First-principles data

hexagonal BaGeSi3O9 (No. 188), nitrogen replacing oxygen (NO), Wyckoff site 6k, x = 0.41, y = 0.26, z = 0.25 by DFT-HSE06 -> charge-state transition level (0/-) referenced to the VBM 2.29 eV, charge-state transition level (0/-) under the CBM 3.71 eV
BiScO3 (C2/c), Sn on Bi's site by r²SCAN with HSE06 band edges -> charge-state transition level (+/-) referenced to the VBM 2.35 eV, charge-state transition level (+/-) under the CBM 1.54 eV
monoclinic La5O2NS4 (No. 12), promethium replacing lanthanum (PmLa), 4i Wyckoff site with reduced coordinates (0.08, 0, 0.59) by DFT-HSE06 (remark: 4f levels left out) -> charge-state transition level (+/0) referenced to the VBM 0.12 eV, charge-state transition level (+/0) under the CBM 2.15 eV
monoclinic zirconium(IV) oxide, tantalum–aluminum defect pair (TaZr–AlZr) by PBE0 (remark: the host may rearrange around Al_Zr–Ta_Zr(+2)) -> charge-state transition level (2+/+) referenced to the VBM 0.75 eV
AgInW2O8 (P2/c), Nb on W's site by r²SCAN with HSE06 band edges (remark: further charges may be stable) -> charge-state transition level (0/-) referenced to the VBM 0.96 eV, charge-state transition level (0/-) under the CBM 2.56 eV
thortveitite-type Sc2Ge2O7 (C2/m), interstitial O by DFT-HSE06 (remark: The perfect crystal gains by a distortion that a defect or a carrier set off in another calculation, so it is probably unstable at 0 K, and these numbers are for the undistorted form) -> charge-state transition level (3+/2+) referenced to the VBM 0.74 eV, charge-state transition level (3+/2+) under the CBM 5.59 eV, charge-state transition level (2+/+) referenced to the VBM 1.34 eV, charge-state transition level (2+/+) under the CBM 5.00 eV, charge-state transition level (+/0) referenced to the VBM 1.71 eV, charge-state transition level (+/0) under the CBM 4.62 eV
cubic trimagnesium diphosphide (No. 206), phosphorus-site vacancy (VP), Wyckoff site 8a, x = 0, y = 0, z = 0 by DD-RSH-CAM -> charge-state transition level (3+/2+) referenced to the VBM 0.72 eV, charge-state transition level (3+/2+) under the CBM 1.85 eV, charge-state transition level (2+/+) referenced to the VBM 0.88 eV, charge-state transition level (2+/+) under the CBM 1.70 eV, charge-state transition level (+/0) referenced to the VBM 2.31 eV, charge-state transition level (+/0) under the CBM 0.26 eV
trigonal Mg5BaAs4 (No. 164), carbon replacing arsenic (CAs), 2d position, fractional coordinates 1/3, 2/3, 0.39 by DFT-HSE06 -> charge-state transition level (0/-) referenced to the VBM 0.01 eV, charge-state transition level (0/-) under the CBM 1.37 eV
ferroelectric orthorhombic hafnium(IV) oxide, oxygen-site vacancy (VO), Wyckoff site 4a, x = 0.13, y = 0.43, z = 0.36 by r²SCAN with HSE06 band edges (remark: further charges may be stable) -> charge-state transition level (2+/+) referenced to the VBM 3.59 eV, charge-state transition level (2+/+) under the CBM 2.49 eV, charge-state transition level (+/0) referenced to the VBM 4.10 eV, charge-state transition level (+/0) under the CBM 1.98 eV
rhombohedral HgMg4S5 (No. 160), hydrogen interstitial defect (H_i) by DFT-HSE06 -> charge-state transition level (+/-) referenced to the VBM 1.66 eV, charge-state transition level (+/-) under the CBM 0.62 eV
kyawthuite (bismuth antimonate), bismuth-site vacancy (VBi) by r²SCAN with HSE06 band edges (remark: further charges may be stable) -> charge-state transition level (3+/2+) referenced to the VBM 0.50 eV, charge-state transition level (3+/2+) under the CBM 3.80 eV, charge-state transition level (2+/+) referenced to the VBM 0.71 eV, charge-state transition level (2+/+) under the CBM 3.58 eV, charge-state transition level (+/-) referenced to the VBM 1.44 eV, charge-state transition level (+/-) under the CBM 2.85 eV
triclinic Te2O3F2 (No. 2), fluorine-site vacancy (VF), 2i Wyckoff site with reduced coordinates (0.39, 0.8, 0.52) by r²SCAN+rVV10 with HSE06 band edges (remark: further charges may be stable) -> charge-state transition level (+/-) referenced to the VBM 2.86 eV, charge-state transition level (+/-) under the CBM 1.80 eV
diamond cubic elemental silicon, chlorine–sulfur defect pair (Cl_i–S_Si) by DFT-HSE06 (remark: the host may rearrange around S_Si–Cl_i(-1); at or just beyond a band edge in HSE06) -> charge-state transition level (0/-) referenced to the VBM 1.17 eV, charge-state transition level (0/-) under the CBM -0.03 eV
tetragonal AlZn2AgTe4 (No. 121), aluminum-site vacancy (VAl) by DFT-HSE06 (remark: further charges may be stable) -> charge-state transition level (0/-) referenced to the VBM 0.70 eV, charge-state transition level (0/-) under the CBM 1.38 eV, charge-state transition level (-/2-) referenced to the VBM 0.97 eV, charge-state transition level (-/2-) under the CBM 1.11 eV, charge-state transition level (2-/3-) referenced to the VBM 1.33 eV, charge-state transition level (2-/3-) under the CBM 0.75 eV
eulytine-type bismuth orthogermanate, lead replacing bismuth (PbBi) by r²SCAN with HSE06 band edges -> charge-state transition level (0/-) referenced to the VBM 1.37 eV, charge-state transition level (0/-) under the CBM 3.58 eV
triclinic disilver dimolybdate, nitrogen replacing oxygen (NO), 2i Wyckoff site with reduced coordinates (0.14, 0.75, 0.84) by r²SCAN with HSE06 band edges -> charge-state transition level (3+/2+) referenced to the VBM 0.52 eV, charge-state transition level (3+/2+) under the CBM 2.56 eV, charge-state transition level (0/-) referenced to the VBM 1.05 eV, charge-state transition level (0/-) under the CBM 2.03 eV